Computed values

1. tetragonal Au₂SrS₂ (No. 141): DFT-r2SCAN total magnetic moment per atom 0.00 μ_B/atom
2. orthorhombic Ru₃Mn₅ (No. 47): DFT-r2SCAN total magnetic moment per atom 1.32 μ_B/atom
3. CoGa3 (P42/mnm): r²SCAN+D3 total magnetic moment per atom 0.00 μ_B/atom
4. rhombohedral PuTl₃Rb₃Br₈ (No. 166): r²SCAN+U total magnetic moment per atom 0.40 μ_B/atom
5. rhombohedral TcCaF₆ (No. 148): DFT-r2SCAN total magnetic moment per atom 0.00 μ_B/atom
6. trigonal barium zinc oxide (BaZnO₂) (No. 152): DFT-r2SCAN total magnetic moment per atom 0.00 μ_B/atom
7. Ba2Pb5Te2 (P4/nmm): r²SCAN+rVV10 total magnetic moment per atom 0.00 μ_B/atom
8. orthorhombic V₃GdO₆ (No. 62): DFT-r2SCAN (remark: the magnetic order is undecided) total magnetic moment per atom 0.00 μ_B/atom
9. orthorhombic Pt₂Ge₃ (No. 62): DFT-r2SCAN total magnetic moment per atom 0.00 μ_B/atom
10. monoclinic GdK₂P₂S₇ (No. 5): r²SCAN+rVV10 total magnetic moment per atom 0.58 μ_B/atom
11. orthorhombic La₂SrO₄ (No. 62): DFT-HSE06 total magnetic moment per atom 0.00 μ_B/atom
12. monoclinic Y₂Sr₂CP₂ (No. 8): DFT-r2SCAN (remark: the magnetic order is undecided) total magnetic moment per atom 0.05 μ_B/atom
13. rhombohedral TiNiBi₂O₆ (No. 146): r²SCAN+U total magnetic moment per atom 0.00 μ_B/atom
14. orthorhombic FeCaSrBaO₅ (No. 44), under 2 GPa: MVS (remark: doubtful) total magnetic moment per atom 0.44 μ_B/atom
15. FeTe (I-4m2): DFT-r2SCAN (remark: the magnetic order is undecided) total magnetic moment per atom 0.00 μ_B/atom
16. monoclinic Zn₅Ni₆Ti (No. 10): DFT-r2SCAN total magnetic moment per atom 0.00 μ_B/atom
17. tetragonal NbCs₂Br₅Cl (No. 107): r²SCAN+rVV10 total magnetic moment per atom 0.00 μ_B/atom
18. PuCu2Si2 (I4/mmm): DFT-r2SCAN total magnetic moment per atom 0.00 μ_B/atom
19. VOF2 (P1): r²SCAN+U total magnetic moment per atom 0.08 μ_B/atom
20. orthorhombic RuLu₂O₅ (No. 62): DFT-r2SCAN total magnetic moment per atom 0.00 μ_B/atom
21. orthorhombic Al₂FeGe (No. 36): DFT-r2SCAN total magnetic moment per atom 0.00 μ_B/atom
22. hexagonal Co₄LaCaSi₂ (No. 187): DFT-r2SCAN total magnetic moment per atom 0.00 μ_B/atom
23. monoclinic FeK₂F₅ (No. 12): r²SCAN+U total magnetic moment per atom 0.00 μ_B/atom
24. Sr11Os4O24 (C2/c): DFT-r2SCAN total magnetic moment per atom 0.00 μ_B/atom
25. Ba2InZrTe5 (Cmc21): r²SCAN+rVV10 total magnetic moment per atom 0.00 μ_B/atom
26. monoclinic Y₃Gd₂SrNaO₅Cl₆ (No. 8): DFT-HSE06 total magnetic moment per atom 0.00 μ_B/atom
27. cubic uranium trialuminide (UAl₃) (No. 221): HSEsol (remark: not the ground state) total magnetic moment per atom 0.69 μ_B/atom
28. Ti3NbV8 (R3m): DFT-r2SCAN total magnetic moment per atom 0.27 μ_B/atom
29. Zn15PdTe15 (Pmn21): DFT-r2SCAN total magnetic moment per atom 0.00 μ_B/atom
30. rhombohedral Ni₃Pt₃Fe (No. 160): BEEF-vdW total magnetic moment per atom 0.80 μ_B/atom
31. tetragonal CuBS₂ (No. 122): DFT-r2SCAN total magnetic moment per atom 0.00 μ_B/atom
32. orthorhombic Sn₂CrSrF₈ (No. 47): r²SCAN+U total magnetic moment per atom 0.00 μ_B/atom